Cr$_3$Si (Pm$\bar{3}$n, #223) (-1.2% isotropic strain within the (001) plane) was studied in DFT-LDA, where its average DOS within approximately ±0.2 eV of the Fermi level equals 0.659 states/eV per atom.

Within r2SCAN meta-GGA, the (001) surface of W3Cr2 (P4/mmm) (7.6 Å film) is found to have an average DOS within approximately ±0.2 eV of the Fermi level of 1.087 states/eV per atom.

CLa$_2$ (P4/mmm, #123) was studied in TM, where its average DOS within approximately ±0.2 eV of the Fermi level equals 0.833 states/eV per atom and its mean magnitude of the group velocity on the Fermi surface equals 3.617 10⁵ m/s.

rutile O$_2$V (P4$_2$/mnm, #136) was studied in v2-sregTM, where its average DOS within approximately ±0.2 eV of the Fermi level equals 0.473 states/eV per atom, its spin polarization around the Fermi energy equals 99.92 % and its highest spin moment of any atom equals 1.057 μB.

Within r²SCAN+SOC, CLaRu$_2$Zn$_2$ (P4/mmm, #123) is found to have an average DOS within approximately ±0.2 eV of the Fermi level of 0.480 states/eV per atom.

Within DFT (PBEsol), Al$_5$CuIrTa (P3m1, #156) is found to have an average DOS within approximately ±0.2 eV of the Fermi level of 0.439 states/eV per atom.

TiIrGe (P-6m2) (+1.5% uniaxial strain along [0001]) was studied in v2-sregTM, where its average DOS within approximately ±0.2 eV of the Fermi level equals 0.733 states/eV per atom and its mean magnitude of the group velocity on the Fermi surface equals 3.826 10⁵ m/s.

Al$_3$CuLu$_2$ (P3m1, #156) was studied in r2SCAN meta-GGA, where its average DOS within approximately ±0.2 eV of the Fermi level equals 0.371 states/eV per atom, its unscreened plasma energy averaged over polarisation directions equals 3.342 eV, its free-carrier plasma energy in the ab plane equals 3.849 eV, its free-carrier plasma energy in the c direction equals 1.968 eV, its directionally averaged resistivity–mean free path product equals 23.50 10⁻¹⁶ Ω m² and its product of resistivity and electron mean free path in the ab plane equals 18.63 10⁻¹⁶ Ω m².

ScMn2P2 (I4/mmm) was studied in r2SCAN meta-GGA (remark: doubtful: it relaxed to a cell whose proportions differ from the given one's by over 8%), where its average DOS within approximately ±0.2 eV of the Fermi level equals 0.387 states/eV per atom, its spin polarization around the Fermi energy equals 11.32 % and its highest spin moment of any atom equals 2.392 μB.

Al$_4$TaTi$_3$ (C2/m, #12) was studied in HISS, where its average DOS within approximately ±0.2 eV of the Fermi level equals 0.469 states/eV per atom.

The (11-20) surface of Hf2GaN (R3m) (4.8 Å film) was studied in HSE06 hybrid DFT, where its average DOS within approximately ±0.2 eV of the Fermi level equals 0.463 states/eV per atom.

Al$_5$RhRu$_4$ (P4/mmm, #123) was studied in optB88-vdW, where its average DOS within approximately ±0.2 eV of the Fermi level equals 0.676 states/eV per atom.

The (100) facet of Au$_2$Mg$_3$Zn$_2$ (Cmmm, #65) (film thickness 10.1 Å) was studied in HSE06 hybrid DFT (remark: doubtful), where its average DOS within approximately ±0.2 eV of the Fermi level equals 0.370 states/eV per atom.

Within DFT (PBEsol), Sr2InBi5 (Cmmm) (+4.5% shear strain between [100] and [010]) is found to have an average DOS within approximately ±0.2 eV of the Fermi level of 0.655 states/eV per atom and a shear stress of 1.220 GPa.

InTe (Fm$\bar{3}$m, #225) was studied in DFT (PBEsol), where its average DOS within approximately ±0.2 eV of the Fermi level equals 0.461 states/eV per atom and its mean magnitude of the group velocity on the Fermi surface equals 10.11 10⁵ m/s.

Within BLYP, TiPdNiGa (F-43m) is found to have an average DOS within approximately ±0.2 eV of the Fermi level of 0.844 states/eV per atom and a mean magnitude of the group velocity on the Fermi surface of 2.852 10⁵ m/s.